First-principles data

[r2SCAN+rVV10] orthorhombic Cs2RbMnO4 in Imm2, (100) surface, d_slab = 9.4 Å: E_vac − E_VBM = 3.07 eV
[PET-OMAD-S (machine-learned potential)] cubic Ti3Sn in Pm-3n: bulk modulus B = 110 GPa
[r2SCAN] orthorhombic LaCrOS2 in Pnma, T/K = 600: median vg (heat carriers, lowest-κ direction) = 2.3 km/s, median heat-carrier lifetime in the least thermally conductive direction = 11 ps
[r2SCAN] rhombohedral GaAl(BO3)2 in R-3: √⟨u_c²⟩ of Ga at 298 K = 0.057 angstrom, rms thermal displacement of Ga atoms normal to the c axis at 298 K = 0.055 angstrom, √⟨u_c²⟩ of Al at 298 K = 0.058 angstrom, rms thermal displacement of Al atoms normal to the c axis at 298 K = 0.055 angstrom, √⟨u_c²⟩ of B at 298 K = 0.067 angstrom, rms thermal displacement of B atoms normal to the c axis at 298 K = 0.055 angstrom
[r2SCAN] orthorhombic Ca3Pd3Cu2 in Cmcm: small-sphere absorption in water over the 400–700 nm range = 26 μm²/μm³, small-sphere absorption in water over the 700–1350 nm range = 7.6 μm²/μm³
[r2SCAN] V6SnGe in Pm-3: 3d-projected electron count per V site in the occupied bands = 4.0, occupied V 3d band center relative to the Fermi level = -1.41 eV, 5s-projected electron count per Sn site in the occupied bands = 1.3, occupied Sn 5s band center relative to the Fermi level = -8.66 eV, 5p-projected electron count per Sn site in the occupied bands = 3.2, occupied Sn 5p band center relative to the Fermi level = -3.46 eV
[HSE06 + SOC] monoclinic Ba2TeSe5 in Cm: intrinsic thermopower at 600 K with a scattering rate proportional to the density of states = -573 uV/K, intrinsic thermopower at 900 K with a scattering rate proportional to the density of states = -426 uV/K
[r2SCAN+U] CoTiO3 in R-3, (0001) surface, ending in Co over 3 O, from the bulk band edges: E_vac − E_VBM = 5.40 eV
[r2SCAN] triclinic Na2PbP2O7 in P-1: elastic stiffness C11 = 74.2 GPa, elastic stiffness C12 = 21.6 GPa, elastic stiffness C13 = 24.2 GPa, elastic stiffness C22 = 91.1 GPa, elastic stiffness C23 = 34.1 GPa, elastic stiffness C33 = 76.0 GPa
[r2SCAN+rVV10] glassy (SiO2)0.63(ZnO)0.19(TiO2)0.18 (remark: a learned potential made the glass): k_min(300 K) in the Cahill-Pohl model = 0.96 W/m·K, κ_min (Cahill-Pohl, high-T limit) = 1.1 W/m·K, longitudinal elastic wave speed = 5.16 km/s, shear-wave velocity VS = 2.99 km/s
[r2SCAN+rVV10] hexagonal K4Na2SbAs in P-6m2: average second-order on-site IFC of K atoms = 26 N/m, average second-order on-site IFC of Na atoms = 28 N/m, average second-order on-site IFC of Sb atoms = 54 N/m, average second-order on-site IFC of As atoms = 40 N/m
[r2SCAN+rVV10] P63mc AlN(10-10) on C2/c GdNbO4(110), fit 2: separation work = 1.96 J/m2, shortest nearest-neighbour distance across the interface = 1.77 angstrom, interfacial dipole energy = 1.92 eV
[r2SCAN on a learned potential's paths] Mo3Se4 in R-3, Se migration by the vacancy mechanism, path: the easiest that leads in all three directions: migration energy for three-dimensional diffusion = 1.47 eV
[r2SCAN] monoclinic SrNi4Si in P2_1/m: density = 6.21 g/cm³, energy relative to the most stable decomposition products = 53 meV per atom, cohesive energy (E_coh) = 4.46 eV per atom, DOS at EF = 0.64 per eV per atom
[r2SCAN] rhombohedral Ge3Pb11 in R3m: density = 7.882 g/cm³, average nearest-neighbor distance = 2.839 angstrom, cell parameter a = 4.701 angstrom, cell parameter along the c axis = 82.47 angstrom, avg. NN distance at the Pb site (4 neighbors) = 2.931 angstrom
[r2SCAN] tetragonal Sc4ZrZn in P4/mmm: elastic stiffness C11 = 118 GPa, elastic stiffness C12 = 27.2 GPa, elastic stiffness C13 = 50.3 GPa, elastic stiffness C33 = 93.8 GPa, elastic stiffness C44 = 57.6 GPa, elastic stiffness C66 = 29.1 GPa